{"compound": "HfZrTiPtS₈", "space_group": "No. 10", "method": "rev-vdW-DF2", "ΔH_f [eV per atom]": -1.29}
{"compound": "Na₅Mo₂F₁₃", "space_group": "No. 12", "method": "r2SCAN+U", "ΔH_f [eV per atom]": -2.95}
{"compound": "Zn₃P₂S₈", "space_group": "No. 118", "method": "vdW-DF3-opt2", "ΔH_f [eV per atom]": -0.49}
{"compound": "Hf₂O₃", "space_group": "No. 115", "method": "r2SCAN meta-GGA", "ΔH_f [eV per atom]": -3.32}
{"compound": "Ce₄O₃Cl₄", "space_group": "No. 25", "method": "r2SCAN+U", "ΔH_f [eV per atom]": -3.21}
{"compound": "PuFe₂", "space_group": "No. 194", "measured": "PuFe2 (ζ): formation enthalpy -0.0943 eV/atom", "method": "GGA-PBEsol", "remark": "doubtful: the cells may be in different spin or electronic states, so their differences needn't come from the stated change", "ΔH_f [eV per atom]": -0.01}
{"compound": "NbMnPt₂", "space_group": "No. 123", "method": "r2SCAN meta-GGA", "ΔH_f [eV per atom]": -0.62}
{"compound": "Sc₆GaAs₂", "space_group": "No. 189", "method": "r2SCAN meta-GGA", "ΔH_f [eV per atom]": -0.91}
{"compound": "ZrMoSe₄", "space_group": "No. 8", "method": "r2SCAN+D3(BJ)", "ΔH_f [eV per atom]": -0.97}
{"compound": "AgH₄WNS₄", "space_group": "No. 82", "method": "r2SCAN+D3(BJ)", "ΔH_f [eV per atom]": -0.48}
{"compound": "ordered Hg₀.₂₅Cd₀.₇₅S", "space_group": "No. 38", "method": "PET-MAD-S 1.6+D3(BJ) (machine-learned potential)", "ΔH_f [eV per atom]": -0.71}
{"compound": "Sc₂TaZn₆", "space_group": "No. 191", "method": "optB88-vdW", "ΔH_f [eV per atom]": -0.23}